Simulation summary

We ran HSE06 on Be₂AlF₇ [P2₁] and found that its calculated E_g is 10.7 eV.